At the r2SCAN level, W₁₅O₃₇N₃ (C2/m) shows a unit cell volume of 1474 Å³, a number of formula units Z of 2 and a volume per atom of 13.40 Å³.

At the MACE-MPA-0 (machine-learned potential) level, Hf₂ZrSiO₈ (P-42m) shows a unit cell volume of 128.8 Å³, a number of formula units Z of 1 and a volume per atom of 10.74 Å³.

At the PET-OMat-S (machine-learned potential) level, KVBr6 (C2/m) shows a unit cell volume of 587.1 Å³ and a number of atoms in the cell of 16.

According to PET-OMAD-S (machine-learned potential), NbSiC₂ (R3m) has a unit cell volume (hexagonal axes) of 146.0 Å³, a number of formula units Z of 3 and a volume per atom of 12.16 Å³.

According to r2SCAN+rVV10, rucklidgeite (PbBi₂Te₄) has a unit-cell volume (hexagonal axes) of 729.8 Å³, a number of formula units Z of 3 and a volume per atom of 34.75 Å³.

At the PBE level, Zr₃RuN₄ (P-6m2) shows a volume of the unit cell (8 atoms) of 93.08 Å³.

At the SCAN level, Mg₂CdZnO₄ (P-4m2) shows a volume of the conventional unit cell of 102.1 Å³ and a number of formula units Z of 1.

According to r2SCAN, RuW₂NbO₈ (Cmmm) has a cell volume (Z = 2) of 268.8 Å³.